Simulation summary

BNbO4 (F-43m, cubic) / DFT-LDA / calculated electronic band gap: 4.46 eV
Ru2In3Pb (Pmma, orthorhombic) / HSE03+SOC / calculated electronic band gap: 0.00 eV
pentacopper silicide (Cu5Si) (P-62m, hexagonal) / r²SCAN / calculated electronic band gap: 0.00 eV
Er2SbSe (R-3m, rhombohedral) / HSE / calculated electronic band gap: 0.00 eV
AgTaS3 (P3_1, trigonal) / r²SCAN / calculated electronic band gap: 1.11 eV
WO2F2 (Pmc21) / HSE / calculated electronic band gap: 3.83 eV
Ti2TaPd9 (P4/mmm) / r²SCAN / calculated electronic band gap: 0.00 eV
Al2CrF9 (P-3m1) / r2SCAN+U / calculated electronic band gap: 3.97 eV
C16H11NO (P-1) / r2SCAN+rVV10 / calculated electronic band gap: 2.24 eV
CoSiGe (P4/mbm, tetragonal), 1:1 superlattice / DFT-LDA / calculated electronic band gap: 0.00 eV
Ru2Sb2O7 (Fd-3m) / HSE / calculated electronic band gap: 0.62 eV
Ba2ScTeO6 (Fm-3m, cubic) / r²SCAN / calculated electronic band gap: 0.00 eV